Computed values

Calculations on LaAlCO (No. 166) with r2SCAN yield a cell volume V (hexagonal axes) of 370.1 Å³ and a number of atoms in the cell of 24.
With HSE06, we obtain for Ba2CN2BrCl (Cm) a unit cell volume of 364.8 Å³ and a number of formula units Z of 2.
Calculations on ordered Mg0.75Zn0.25O (No. 65) with MACE-MPA-0 (machine-learned potential) yield a cell volume V (16 atoms) of 156.1 Å³.
Calculations on LaCoRhPt3 (No. 74) with SevenNet-l3i5 (machine-learned potential) (remark: not the ground state) yield a unit cell volume of 435.2 Å³, a number of atoms in the cell of 24 and a volume per atom of 18.13 Å³.
Calculations on BaZnSe2 (P42/m) with PBEsol yield a volume of the unit cell of 273.2 Å³ and a number of formula units Z of 2.
Calculations on CdCu (No. 38) with PBE yield a cell volume (4 atoms) of 72.02 Å³.
With PBEsol+D3(BJ), we obtain for AlTe (Fm-3m) a cell volume (8 atoms) of 186.4 Å³ and a volume per atom of 23.30 Å³.
With HSE06, we obtain for ZrO2 (zirconium(IV) oxide) (No. 62) a unit cell volume (Z = 4) of 173.0 Å³.
With r2SCAN, we obtain for Y8PtSe3S4 (No. 166) a unit-cell volume (hexagonal axes) of 1093 Å³, a number of atoms in the cell of 48 and a volume per atom of 22.77 Å³.
Calculations on Rh2O3(II)-type aluminum(III) oxide with SevenNet-0 (machine-learned potential) yield a unit-cell volume of 171.4 Å³, a number of formula units Z of 4 and a volume per atom of 8.570 Å³.
Calculations on PbPt3S4 (No. 47) with LDA yield a unit cell volume (8 atoms) of 163.4 Å³.
With r2SCAN+rVV10, we obtain for ordered PbS0.2Te0.8 (No. 160) a unit-cell volume (hexagonal axes) of 1250 Å³, a number of atoms in the cell of 30 and a volume per atom of 41.68 Å³.
With r2SCAN, we obtain for YGaAl2N4 (No. 12) a unit cell volume of 163.5 Å³ and a number of formula units Z of 2.
Calculations on Ba2CaFeMo2O9 (Pc) with r2SCAN yield a cell volume (30 atoms) of 388.5 Å³.
With r2SCAN+rVV10, we obtain for TiO(NO3)2 (titanium oxynitrate) (No. 36) a unit cell volume of 480.0 Å³, a number of formula units Z of 4 and a volume per atom of 12.00 Å³.
With r2SCAN, we obtain for Al5P4As (No. 82) a volume of the unit cell of 419.8 Å³ and a number of formula units Z of 2.